Calculated properties

DFT-r2SCAN gives CrMnFeGe [F-43m] a Cr 3d partial density of states at the Fermi level per eV per Cr atom of 0.52, a Mn 3d partial density of states at the Fermi level per eV per Mn atom of 0.30, a Fe 3d partial density of states at the Fermi level per eV per Fe atom of 1.31, a Ge 4s partial density of states at the Fermi level per eV per Ge atom of 0.017 and a Ge 4p partial density of states at the Fermi level per eV per Ge atom of 0.14.
DFT-r2SCAN gives LaPdAu [Cmcm] an interband imaginary permittivity ε″ at 0.5 eV of 37, an interband imaginary permittivity ε″ at 0.75 eV of 36, an interband imaginary permittivity ε″ at 1 eV of 29, an interband imaginary permittivity ε″ at 1.25 eV of 23, an interband imaginary permittivity ε″ at 1.5 eV of 17 and an interband imaginary permittivity ε″ at 2 eV of 14.
MACE-MPA-0 (machine-learned potential) predicts that Ni12AlSi3 [P4/mmm] has an average volume per atom of 10.9 A^3/atom.
DFT-PBEsol predicts that SrMgSb [I4/mmm] (under 8 GPa pressure) has a lowest zone-center optical phonon frequency (negative if imaginary) of 71.62 cm⁻¹.